| Compound | Symmetry | System | Theory | Result |
|---|---|---|---|---|
| (101̄0)-oriented Ta₆CN₂ surface | No. 149 | - | PBEsol | surface energy γ 3.23 J/m² |
| CoNiPt₄ | No. 123 | - | r2SCAN | formation energy -0.14 eV atom⁻¹ |
| Mg₂(O₂)F₅ | No. 65 | - | r2SCAN | O atomic magnetic moment μ(O) 0.29 μ_B |
| P63mc BeO(11-20) on P213 RuSi(110) | - | - | r2SCAN+rVV10 | work of separation W_sep 0.66 J/m²; shortest distance across the interface 1.78 Å; interfacial dipole shift -1.81 eV |
| Ti₃Zn₂Ga₂ | No. 65 | - | r2SCAN | V_zz at the Zn nucleus 3.97 ×10²¹ V/m²; (V_xx − V_yy)/V_zz at the Zn site 0.77; modulus of the zinc nuclear quadrupole coupling e²Qq/h 11.7 MHz; Zn NQR frequency ν_NQR (highest line) 3.22 MHz; V_zz at the Ga nucleus -7.62 ×10²¹ V/m²; (V_xx − V_yy)/V_zz at the Ga site 0.35 |
| zinc-blende ZnS | - | +6.75% shear strain between [110] and [001] | LDA | strain energy 13.70 meV per atom; τ 3.499 GPa |
| (121)-oriented RhCu₄ surface | No. 87 | - | r2SCAN | surface energy γ 1.66 J/m² |
| CuCo2F6 | P42/mnm | - | r2SCAN+U | E_hull 15 meV per atom; theoretical density 4.76 g/cc |